First-principles data

We ran LDA on CsCuF3 (P4/mbm) and found that its total magnetic moment is 0.00 μB per formula unit.
When Ca2Pt6Si3 (No. 189) is calculated with r²SCAN, the magnetic moment is 0.00 μB per formula unit.
When Sr8Pt7GeTe8O48 (No. 149) is calculated with r2SCANh, the net magnetic moment per formula unit is 0.00 μB.
We ran r2SCAN+rVV10 on Rb2IrBr5Cl (No. 107) and found that its net moment is 1.00 μB/formula unit.
When AgBr (No. 221) is calculated with HSE, the total spin moment is 0.00 μB per formula unit.
We ran HSE on La24Al7RhO48 (No. 8) (remark: the magnetic order is undecided) and found that its magnetic moment is 2.00 μB per formula unit.
We ran r²SCAN on CoCu3 (C2/m) (remark: another spin order may be lower) and found that its net magnetic moment is 1.81 μB/formula unit.
We ran mBEEF on NiCo3B2 (No. 42) (remark: other calculations of this phase find no net moment) and found that its net moment per formula unit is 4.01 μB.
When K2C2 (No. 142) is calculated with r²SCAN, the magnetic moment is 0.00 μB per formula unit.
When Be16Si16As31N (No. 5) is calculated with r2SCANh, the net moment is 0.00 μB/formula unit.
When FeCoNi2 (No. 160) is calculated with rSCAN (remark: another spin order may be lower), the total spin moment is 6.21 μB per formula unit.
We ran r²SCAN on Li3NpO4 (No. 139) and found that its net magnetic moment per formula unit is 0.00 μB.
When TiIrCo4 (No. 216) is calculated with r²SCAN (remark: doubtful), the net magnetic moment is 6.97 μB per formula unit.
We ran r2SCAN+rVV10 on FrIF (No. 166) and found that its net moment is 0.00 μB per formula unit.
We ran r2SCAN+rVV10 on FrCuNpTe3 (Cmcm) and found that its net magnetic moment per formula unit is 0.00 μB.
We ran GGA-PBEsol on Li3Ce2C4O12F (No. 194) (remark: another spin order may be lower) and found that its net magnetic moment is 2.00 μB/formula unit.